Simulation summary

## SnSi7 (space group R3m)
r²SCAN results
volume of the conventional unit cell (hexagonal axes): 521.9 Å³
number of atoms in the cell: 24
volume per atom: 21.75 Å³

## CsCl-type MgPd (space group Pm-3m)
r²SCAN results
unit cell volume (2 atoms): 31.64 Å³

## Se2S (space group C2)
LDA results
volume of the unit cell (Z = 2): 131.0 Å³

## MnSe (space group Cmc21)
vdW-DF-C09 results
cell volume V (Z = 4): 189.1 Å³

## Zr6PtSn (space group Pm-3)
AM05 results
unit cell volume (8 atoms): 163.5 Å³
volume per atom: 20.44 Å³

## CdHgSe2 (space group Pmn21)
r²SCAN results
cell volume: 233.5 Å³
number of formula units Z: 2

## FrPdF3 (space group Pm-3m)
r²SCAN results
unit-cell volume (5 atoms): 85.85 Å³

## beta-Sn
GGA-PBEsol results
unit cell volume (4 atoms): 107.5 Å³
volume per atom: 26.87 Å³

## Si3H8O(OH)2 (space group P1)
r2SCAN+D4 results
unit cell volume (Z = 1): 189.8 Å³

## half-Heusler HfPdSn (space group F-43m)
vdW-DF2 results
cell volume: 277.1 Å³
number of atoms in the cell: 12

## GaAlPSb (space group Pmm2)
PET-MAD-S 1.6 (machine-learned potential) results
volume of the unit cell: 98.02 Å³
number of formula units Z: 1
volume per atom: 24.50 Å³

## Sc2In3AlN6 (space group P2/m)
SevenNet-l3i5 (machine-learned potential) results
cell volume: 141.8 Å³
number of formula units Z: 1

## LiCo(PO4)F (space group P-1)
r2SCAN+U results
unit cell volume: 170.7 Å³
number of atoms in the cell: 16

## IrRh6Cd (space group P4/mmm)
GGA-PBEsol results
volume of the conventional unit cell: 113.2 Å³
number of atoms in the cell: 8
volume per atom: 14.15 Å³

## Hf2SiO (space group P63/mmc)
GGA-PBEsol results
volume of the unit cell (8 atoms): 114.2 Å³

## RbYCdN2 (space group P-4m2)
AM05 results
unit cell volume: 115.9 Å³
number of atoms in the cell: 5

## BeBr2 (space group Ibam)
LDA results
cell volume: 289.5 Å³
number of atoms in the cell: 12
volume per atom: 24.13 Å³

## ZrSi2O6 (space group C222)
rigid-ion Morse (force field) results
volume of the conventional unit cell (Z = 2): 319.3 Å³

## Ca2AlN4 (space group I4/mmm)
GGA-PBEsol results
volume of the unit cell: 171.8 Å³
number of atoms in the cell: 14

## RuTaNbO6 (space group C2/m)
GGA-PBEsol results
cell volume: 406.2 Å³
number of formula units Z: 4
volume per atom: 11.28 Å³

## BaCu4As2 (space group Cmmm)
PET-OMAD-S (machine-learned potential) results
unit-cell volume (Z = 2): 250.6 Å³

## BaS2 (space group Cmmm)
GGA-PBE results
volume of the unit cell (Z = 2): 184.9 Å³
volume per atom: 30.82 Å³

## Ba3SrPt4Ni4 (space group Pmm2)
r²SCAN results
cell volume V: 231.4 Å³
number of formula units Z: 1

## cubic perovskite CsMgF3
GGA-PBEsol results
volume of the unit cell: 73.10 Å³
number of formula units Z: 1

## ordered Ga0.5Al1.5O3 (space group R3)
MACE-MPA-0+D3(BJ) (machine-learned potential) results
volume of the conventional unit cell (hexagonal axes): 266.1 Å³
number of atoms in the cell: 30
volume per atom: 8.869 Å³

## Ga2InAsSb2 (space group P3m1)
GGA-PBEsol results
unit cell volume: 171.4 Å³
number of formula units Z: 1
volume per atom: 28.57 Å³

## Ca4SO3 (space group Pm-3m)
PET-MAD-S 1.6 (machine-learned potential) results
unit-cell volume (8 atoms): 132.1 Å³
volume per atom: 16.51 Å³

## PtNiAl2 (space group Fm-3m)
HSE results
volume of the conventional unit cell (Z = 4): 210.4 Å³

## Sn3Ge3N8 (space group R3)
SevenNet-l3i5 (machine-learned potential) results
unit cell volume (hexagonal axes): 573.2 Å³
number of formula units Z: 3

## Ba8BiP4 (space group C2/m)
r2SCAN+rVV10 results
conventional cell volume (Z = 2): 1251 Å³

## Fe14GaSi (space group P4/mmm)
r²SCAN results
volume of the conventional unit cell (Z = 1): 191.5 Å³

## Ti3SiC (space group Pm-3m)
SG4 results
volume of the conventional unit cell: 68.19 Å³
number of formula units Z: 1